Calculated properties

At the r2SCAN+rVV10 level, Ag2CsS3SeV (C2) shows a net magnetic moment per formula unit of 0.00 μB.